With r2SCAN, we obtain for SrVOF5 [Pbcm] a high-frequency relative permittivity of 2.56, an optical refractive index of 1.60, a birefringence Δn of 0.010, a reflectance in the transparent region below the gap of 0.053, an electronic dipole polarizability of 8.78 Å³ per formula unit and a highest polar longitudinal optical phonon frequency of 1101 1/cm.
With r2SCAN, we obtain for brownmillerite-type dicalcium aluminate (pressurized to 2 GPa) (remark: doubtful) an orientationally averaged effective hole mass (harmonic average) of 1.293 m_e.
With r2SCAN, we obtain for rhombohedral Sc4Pd2CuGa [R-3m] a L* (CIELAB colour) of 67, a color coordinate a* of 5, a b* coordinate in CIELAB colour space of 8 and a chroma in the CIE L*a*b* colour space of 10.
Calculations on monoclinic SrZn2PbTeSe3 [Pm] with PBEsol yield a static dielectric constant κ of 15.1.
With r²SCAN+rVV10, we obtain for In2Se3 [P31m] a density ρ of 5.60 g cm⁻³, a formation energy with respect to competing phases of 41 meV per atom and a cohesive energy of the solid of 3.31 eV per atom. When In2Se3 (P63/mmc) is measured, the density is 5.67 g/cm³. When In2Se3 (phase not stated) is measured, the cohesive energy is 3.05 eV per atom (heats of formation).
Calculations on rhombohedral MgZn4S4Se [R3m] (biaxially strained by +1% in the (0001) plane) with r2SCAN yield an out-of-plane strain normal to (0001) of -0.631 %.
Calculations on monoclinic LiTi2O4 [P2/m] with r²SCAN+U (remark: In frozen waves, with the same functional and other k-points, the mode nearest to the one at 513i cm⁻¹ lies at 491i, so that frequency is doubtful; In frozen waves, with the same functional and other k-points, the mode nearest to the one at 36 cm⁻¹ lies at 74, so that frequency is doubtful) yield a percent expansion of the a axis for 1% volume expansion of 0.38, a per cent change in b-axis length for a unit-cell volume change of 1 per cent of 0.33 and an axial strain ε_c (%) at a volume strain of 1% of 0.29.
With HSE06, we obtain for monoclinic Rb2Tb2ZrS6 [C2/m] (remark: 4f levels left out) a theoretical E_g^dir of 3.11 eV.
With r²SCAN+rVV10 and r²SCAN, we obtain for monoclinic Ag2In2TeS3 [C2] (remark: signs depend on the cell's orientation) an e14 of 0.03 C m⁻², an e16 of -0.24 C m⁻², an e21 of -0.32 C m⁻², an e22 of -0.09 C m⁻², an e23 of 0.16 C m⁻² and an e25 of 0.15 C m⁻².
Calculations on V3Rh2Pt [P4/mmm] with r2SCAN yield a formation enthalpy of -0.48 eV per atom.
Calculations on Cu2AlBS4 [I-4] with r2SCAN yield a minimum optical phonon frequency ω_min at the Γ point (imaginary modes negative) of 90.88 1/cm, a mean phonon thermal conductivity κ_ph at a temperature of 300 K of 7.128 W/mK, a κ_ph(300 K) perpendicular to the c axis of 6.509 W/mK, a c-axis lattice thermal conductivity at 300 K of 8.365 W/mK and an average lattice thermal conductivity of the isotopically pure crystal at 300 K of 7.175 W/mK.
With SevenNet-0 (machine-learned potential), we obtain for cubic Li2CdSi [Fm-3m] a mean atomic volume of 15.9 Å³ per atom.
With r²SCAN+rVV10, we obtain for monoclinic Ni2CrTe3 [P21/m] a modulus of the Cr atomic spin moment with SO coupling of 2.94 μB and a modulus of the Te atomic spin moment with SO coupling of 0.12 μB.
With r²SCAN+U, we obtain for MnInTeO6 [Pc] a spacing between the uppermost valence band and the next one of like spin of 0.80 eV.
With r²SCAN with HSE06 band edges, we obtain for O on F's site in SrNiF6 [R-3m] (in the growth that favours it most) a defect formation energy with E_F halfway between the VBM and CBM of 2.80 eV.
With r2SCAN, we obtain for orthorhombic Zr4C2P [Cmcm] a L* (CIELAB colour) of 70, a color coordinate a* of 2, a b* coordinate in CIELAB colour space of 0.00 and a chroma in the CIE L*a*b* colour space of 2.
With HSE06, we obtain for monoclinic Re2BrCl8 [C2/m] a largest sphere-integrated Re moment magnitude of 0.99 μB.
With r2SCAN, we obtain for Mo2CoB2 [Immm] a reflectance at 450 nm of 53 %, a reflectance at 550 nm of 56 %, a reflectance at 633 nm of 58 % and a reflectance at 650 nm of 58 %.
With r2SCAN, we obtain for Sr2BiI [R-3m] a m_e* of 0.39 m_e.
Calculations on orthorhombic Ta2Ni2GeSi [Pmc21] with PBEsol yield a mean atomic volume of 13.5 Å³ per atom.
Calculations on hexagonal BABF [P-62c] with r2SCAN yield an avg. Bader vol. (Ba) of 22.7 Å³, an avg. Bader vol. (Al) of 3.3 Å³, an avg. Bader vol. (B) of 1.4 Å³, an avg. Bader vol. (O) of 14.2 Å³ and an avg. Bader vol. (F) of 13.4 Å³.
With r2SCAN, we obtain for tetragonal MgAu6Bi [P4/mmm] (remark: elastically unstable) a stiffness coefficient c11 of 134 GPa, a stiffness coefficient c12 of 117 GPa, a stiffness coefficient c13 of 96.1 GPa, a stiffness coefficient c33 of 110 GPa, a stiffness coefficient c44 of -11.4 GPa and a stiffness coefficient c66 of 28.5 GPa.
With r²SCAN+rVV10, we obtain for triclinic Cu2AsBr5 [P1] a convex hull distance ΔE_hull of 96 meV per atom, a cohesive energy of the solid of 2.67 eV per atom and a density ρ of 4.37 g cm⁻³.
With HISS, we obtain for hexagonal Ru2Si [P-62m] a theoretical energy band gap of 0.00 eV.